Simulation summary

compound & space group & system & theory & remark & (S²σ/τ)_max at T = 600 K [×10¹⁰ W/(m K² s)] & (S²σ/τ)_max at T = 900 K [×10¹⁰ W/(m K² s)] \\
\hline
Sn3SeS2 & P-3m1 & holes & r²SCAN + SOC & The undoped crystal's own electrons and holes change the coefficient by 10 μV/K or more up to 10¹⁹ per cm³ at 300 K, up to 10²⁰ at 600 K and up to 10²⁰ at 900 K, and the second set's often at heavier doping and lower temperature too. Those values, of which some even have their sign reversed, hang on the gap, and on giving electrons and holes the same relaxation time. r2SCAN usually makes a gap too narrow. HSE06 gives these bands a gap of 0.16 eV & 66 & 120 \\